First-principles data

thortveitite-type magnesium diarsenate; HSE; net moment per formula unit: 0.00 μB
TlNpPuO₆ [C2/m, no. 12]; r²SCAN+U; magnetic moment: 3.00 μB per formula unit